{"compound": "hexagonal YAlO3", "space_group": "P63/mmc", "method": "DFT-LDA", "volume of the conventional unit cell (Z = 2) [Å³]": 113.5, "volume per atom [Å³]": 11.35}
{"compound": "Hf6C5", "space_group": "C2/m", "method": "DFT (r2SCAN)", "unit cell volume (22 atoms) [Å³]": 300.3}
{"compound": "TiCuAl2", "space_group": "Pmn21", "method": "DFT (PBEsol)", "conventional cell volume (8 atoms) [Å³]": 116.1}
{"compound": "RhCu2In", "space_group": "I-4m2", "method": "hybrid DFT (HSE06)", "unit cell volume [Å³]": 115.4, "number of formula units Z": 2}
{"compound": "LaAu3Zn5", "space_group": "P4mm", "method": "DFT (r2SCAN)", "volume of the conventional unit cell [Å³]": 163.3, "number of formula units Z": 1}
{"compound": "Al3BP3As", "space_group": "Pmm2", "method": "PET-OMat-S (machine-learned potential)", "unit cell volume (16 atoms) [Å³]": 304.2, "volume per atom [Å³]": 19.01}
{"compound": "Ca6CoPdTi2O12", "space_group": "R32", "method": "SevenNet-l3i5 (machine-learned potential)", "unit cell volume (hexagonal axes) [Å³]": 831.9, "number of atoms in the cell": 66, "volume per atom [Å³]": 12.60}
{"compound": "ordered W0.5Mo0.5Si2", "space_group": "C2/m", "method": "DFT (PBEsol)", "unit-cell volume (12 atoms) [Å³]": 160.4, "volume per atom [Å³]": 13.36}
{"compound": "TlAlF4", "space_group": "I4/mcm", "method": "DFT (r2SCAN)", "unit cell volume [Å³]": 329.8, "number of formula units Z": 4, "volume per atom [Å³]": 13.74}
{"compound": "HgZn3S2Te2", "space_group": "R3m", "method": "DFT (r2SCAN)", "conventional cell volume (hexagonal axes) [Å³]": 609.3, "number of formula units Z": 3}
{"compound": "Ba3MgO", "space_group": "Pm-3m", "method": "SOGGA", "conventional cell volume [Å³]": 164.5, "number of formula units Z": 1, "volume per atom [Å³]": 32.91}
{"compound": "VP2O7", "space_group": "P-1", "method": "DFT (r2SCAN)", "volume of the unit cell [Å³]": 251.2, "number of atoms in the cell": 20, "volume per atom [Å³]": 12.56}